At the r²SCAN level, L11 NiCu (R-3m) (remark: the magnetic order is undecided) shows a net magnetic moment μ of 0.00 Bohr magnetons per atom.